DFT results

At the HSE06 with spin-orbit coupling level, ZnInAsTe (space group R3m) shows a single-axis share of the spin texture at the conduction band minimum in HSE06 of 50 %, a spin splitting at the bottom of the conduction band with the HSE06 hybrid functional of 2 meV, an energy gap E$_{g}$ from the HSE06 hybrid functional with spin–orbit interaction of 0.67 eV, a VBM spin splitting (HSE06) of 0.000 meV, a Δ$_{SO}$ (HSE06+SOC) of 0.595 eV and a linear-in-k spin-splitting parameter of the valence band edge from HSE06 of 0.02 eV Å.